Simulation summary

ordered MgSiP1.5As0.5 (C2)
functional: DFT-PBEsol
lowest optical phonon at the zone centre (negative if imaginary): 98.32 cm⁻¹
mean linear thermal expansion coefficient at 300 K: 2.597 10⁻⁶/K
mean Grüneisen parameter at 300 K: 0.333
heat capacity at constant pressure at 300 K: 84.96 J/(mol K)
entropy at 298.15 K: 98.04 J/(mol K)

MgSe2 (Pnnm)
functional: DFT-r2SCAN
lowest optical phonon at the zone centre (negative if imaginary): 56.04 cm⁻¹
mean linear thermal expansion coefficient at 300 K: 11.47 10⁻⁶/K
mean Grüneisen parameter at 300 K: 1.095
heat capacity at constant pressure at 300 K: 70.95 J/(mol K)
entropy at 298.15 K: 102.18 J/(mol K)

AsAuO4 (C2/c)
functional: DFT-r2SCAN
lowest optical phonon at the zone centre (negative if imaginary): 83.31 cm⁻¹
mean linear thermal expansion coefficient at 300 K: 6.770 10⁻⁶/K
mean Grüneisen parameter at 300 K: 0.221
heat capacity at constant pressure at 300 K: 107.52 J/(mol K)
entropy at 298.15 K: 123.96 J/(mol K)

BiInSe2 (R3m)
functional: DFT-PBEsol
lowest optical phonon at the zone centre (negative if imaginary): 51.45 cm⁻¹
mean linear thermal expansion coefficient at 300 K: 16.86 10⁻⁶/K
mean Grüneisen parameter at 300 K: 1.251
heat capacity at constant pressure at 300 K: 100.04 J/(mol K)
entropy at 298.15 K: 199.24 J/(mol K)

ordered AlP0.5As0.25Sb0.25 (I-4)
functional: DFT-PBEsol
lowest optical phonon at the zone centre (negative if imaginary): 90.23 cm⁻¹
mean linear thermal expansion coefficient at 300 K: 3.064 10⁻⁶/K
mean Grüneisen parameter at 300 K: 0.432
heat capacity at constant pressure at 300 K: 43.28 J/(mol K)
entropy at 298.15 K: 51.72 J/(mol K)

ordered Hf0.75Zr0.25C (Pmmm)
functional: PET-OMAD-S (machine-learned potential)
lowest optical phonon at the zone centre (negative if imaginary): 122.1 cm⁻¹
mean linear thermal expansion coefficient at 300 K: 6.033 10⁻⁶/K
mean Grüneisen parameter at 300 K: 1.574
heat capacity at constant pressure at 300 K: 38.56 J/(mol K)
entropy at 298.15 K: 40.02 J/(mol K)

Ga2Ta3 (P4/mbm)
functional: PET-OMAD-S (machine-learned potential)
lowest optical phonon at the zone centre (negative if imaginary): 77.15 cm⁻¹
mean linear thermal expansion coefficient at 300 K: 7.186 10⁻⁶/K
mean Grüneisen parameter at 300 K: 1.648
heat capacity at constant pressure at 300 K: 118.65 J/(mol K)
entropy at 298.15 K: 168.15 J/(mol K)

CSi5 (P3m1)
functional: PET-OMAD-S (machine-learned potential)
lowest optical phonon at the zone centre (negative if imaginary): 94.13 cm⁻¹
mean linear thermal expansion coefficient at 300 K: 3.029 10⁻⁶/K
mean Grüneisen parameter at 300 K: 0.487
heat capacity at constant pressure at 300 K: 113.52 J/(mol K)
entropy at 298.15 K: 105.42 J/(mol K)